Calculated properties

We ran r2SCAN meta-GGA on Rb$_{6}$Au$_{2}$S (Pnnm, no. 58) and found that its energy above hull is 75 meV/atom, its cohesive energy is 2.07 eV/atom, its states at Fermi level is 0.28 per eV per atom, its unenhanced Sommerfeld coefficient is 5.94 mJ/(mol K²), its density is 3.09 g/cm³ and its formation energy with spin-orbit coupling is -0.456 eV/atom. When Zr$_{2}$MoAl$_{3}$ (R$\bar{3}$m, no. 166) is calculated with r2SCAN meta-GGA, the energy above hull is 22 meV/atom, the cohesive energy is 5.11 eV/atom, the states at Fermi level is 0.69 per eV per atom, the unenhanced Sommerfeld coefficient is 9.78 mJ/(mol K²) and the density is 5.56 g/cm³. When Pd$_{2}$Cu$_{2}$Ag$_{2}$Au (C2/m, no. 12) is calculated with r2SCAN meta-GGA, the energy above hull is 70 meV/atom, the cohesive energy is 3.64 eV/atom, the states at Fermi level is 0.28 per eV per atom, the unenhanced Sommerfeld coefficient is 4.62 mJ/(mol K²), the density is 11.89 g/cm³ and the formation energy with spin-orbit coupling is -0.048 eV/atom. When TiTaTe4 (P2/m) is calculated with r2SCAN+rVV10, the energy above hull is 16 meV/atom, the cohesive energy is 4.49 eV/atom, the states at Fermi level is 0.54 per eV per atom, the unenhanced Sommerfeld coefficient is 7.56 mJ/(mol K²), the density is 7.46 g/cm³ and the formation energy with spin-orbit coupling is -0.609 eV/atom. We ran r2SCAN meta-GGA on AgIn$_{3}$Sn$_{2}$S$_{8}$ (R3m, no. 160) and found that its energy above hull is 57 meV/atom, its cohesive energy is 3.44 eV/atom, its states at Fermi level is 0.05 per eV per atom, its unenhanced Sommerfeld coefficient is 1.7 mJ/(mol K²), its density is 4.71 g/cm³ and its formation energy with spin-orbit coupling is -0.565 eV/atom. We ran r2SCAN meta-GGA on U$_{6}$CN$_{5}$ (C2/m, no. 12) and found that its energy above hull is 3 meV/atom, its cohesive energy is 6.67 eV/atom, its states at Fermi level is 0.65 per eV per atom, its unenhanced Sommerfeld coefficient is 18.4 mJ/(mol K²), its density is 13.95 g/cm³ and its formation energy with spin-orbit coupling is -1.358 eV/atom. We ran r2SCAN meta-GGA on Hf$_{3}$MoRu$_{2}$ (P4/mmm, no. 123) and found that its energy above hull is 55 meV/atom, its cohesive energy is 6.78 eV/atom, its states at Fermi level is 0.64 per eV per atom, its unenhanced Sommerfeld coefficient is 9.06 mJ/(mol K²), its density is 13.36 g/cm³ and its formation energy with spin-orbit coupling is -0.571 eV/atom. When Ba9In3N2 (P63/mmc) is calculated with r2SCAN meta-GGA, the energy above hull is 0.0 meV/atom, the cohesive energy is 3.05 eV/atom, the states at Fermi level is 0.64 per eV per atom, the unenhanced Sommerfeld coefficient is 21.1 mJ/(mol K²) and the density is 4.91 g/cm³. We ran r2SCAN meta-GGA on La$_{2}$CuSn$_{3}$ (Fmmm, no. 69) and found that its energy above hull is 27 meV/atom, its cohesive energy is 4.29 eV/atom, its states at Fermi level is 0.36 per eV per atom, its unenhanced Sommerfeld coefficient is 5.16 mJ/(mol K²), its density is 7.04 g/cm³ and its formation energy with spin-orbit coupling is -0.700 eV/atom. We ran r2SCAN meta-GGA on BaMgPtZn$_{2}$ (Imm2, no. 44) and found that its energy above hull is 75 meV/atom, its cohesive energy is 2.95 eV/atom, its states at Fermi level is 0.47 per eV per atom, its unenhanced Sommerfeld coefficient is 5.55 mJ/(mol K²), its density is 7.19 g/cm³ and its formation energy with spin-orbit coupling is -0.458 eV/atom. We ran r2SCAN meta-GGA on Rh2Pt9Au (P4/mmm) and found that its energy above hull is 28 meV/atom, its cohesive energy is 5.44 eV/atom, its states at Fermi level is 1.15 per eV per atom, its unenhanced Sommerfeld coefficient is 32.4 mJ/(mol K²), its density is 19.53 g/cm³ and its formation energy with spin-orbit coupling is 0.005 eV/atom. We ran r2SCAN+rVV10 on Sr2AgAu3Sb4 (P-4m2) and found that its energy above hull is 64 meV/atom, its cohesive energy is 3.52 eV/atom, its states at Fermi level is 0.29 per eV per atom, its unenhanced Sommerfeld coefficient is 6.8 mJ/(mol K²), its density is 8.88 g/cm³ and its formation energy with spin-orbit coupling is -0.558 eV/atom.